We ran DFT (r2SCAN) on the Ba-Sc-Rh-Bi compound Ba3ScRhBi4 (P21/m, #11) (remark: the magnetic order is undecided) and found that its lead of parallel spins over the best other order is -1 meV per magnetic atom.

We ran DFT (r2SCAN) on the cerium nickel phosphide CeNiP2 (I-4m2, #119) and found that its colour CIELAB (L*) is 75, its colour CIELAB (a*) is 0.00, its colour CIELAB (b*) is 5 and its colour CIELAB (C*) is 5.

When the (11-20) surface of MgYbGa4 (P-6m2) (6.5 Å film) is calculated with DFT (r2SCAN), the mean distance to the nearest neighbour is 2.743 Å, the distance between the film's outermost nuclei is 4.786 Å and the shortest distance between two atoms is 2.528 Å.

We ran DFT (r2SCAN) on a-Co69Zr7B24 (remark: a learned potential made the glass) and found that its density is 8.057 g/cm³ and its formation energy is -0.070 eV/atom.

We ran r2SCAN+rVV10 on Cu2GeTe2Se (Imm2, #44) (remark: metallic, and in good metals electrons carry most of the heat) and found that its bulk over shear modulus is 2.44, its longitudinal sound speed is 3.99 km/s, its transverse sound speed is 2.06 km/s, its mean sound speed is 2.30 km/s, its Debye temperature is 236 K and its minimum lattice thermal conductivity is 0.53 W/(m K).

We ran DFT (r2SCAN) on the Ta-Mn-Co compound TaMnCo (Imma, #74) and found that its density is 12.2 g/cm³.

When n-type conduction in anti-K2NiF4-type Sr4P2O is calculated with r2SCAN+SOC, the Seebeck coefficient at 600 K (doping 1e+18 per cm³) is -456 μV/K, the Seebeck coefficient at 600 K (doping 1e+19 per cm³) is -262 μV/K and the Seebeck coefficient at 600 K (doping 1e+20 per cm³) is -101 μV/K.

When the scandium germanide Sc11Ge10 (I4/mmm, #139) is calculated with DFT (r2SCAN) (remark: metallic, and in good metals electrons carry most of the heat), the bulk over shear modulus is 1.61, the longitudinal sound speed is 5.78 km/s, the transverse sound speed is 3.37 km/s, the mean sound speed is 3.74 km/s, the Debye temperature is 416 K and the minimum lattice thermal conductivity is 0.97 W/(m K).

When the Zr-Ni-Ru-Ga compound Zr3Ni2RuGa3 (P-62m, #189) is calculated with DFT (r2SCAN), the quadrupole coupling size (Ni) is 23.3 MHz, the highest NQR line (Ni) is 11.7 MHz, the field gradient Vzz (Ru) is 18.6 ×10²¹ V/m², the field gradient's asymmetry (Ru) is 0.00, the quadrupole coupling size (Ru) is 207 MHz and the highest NQR line (Ru) is 62.2 MHz.

When the hafnium nickel silicide HfNiSi (P4/nmm, #129) is calculated with HISS, the lowest optical phonon at the zone centre (negative if imaginary) is 113.8 cm⁻¹.

When Np2BrF6 (C2/m, #12) is calculated with DFT (r2SCAN), the electron mass (at 5° from the normal to the bc plane) is 1.6 m_e and the electron mass (along b) is 11 m_e.

We ran DFT (r2SCAN) on Fe7Cr6 (R-3m) (+2% biaxial strain in the (0001) plane) and found that its net moment is 1.73 μB/atom.

When La2LiO3H (Immm, #71) is calculated with MS-PBEl, the mean electron mass is 0.66 m_e.

When FeLuTeO6 (P-31c, #163) is calculated with hybrid DFT (HSE06), the theoretical band gap is 3.89 eV.

When NbVFe4 (F-43m) is calculated with DFT (r2SCAN), the colour CIELAB (L*) is 81, the colour CIELAB (a*) is 0.00, the colour CIELAB (b*) is 3 and the colour CIELAB (C*) is 3.

We ran r2SCAN+U on LN-type TiZnO3(01-15) and found that its surface energy is 1.23 J/m2.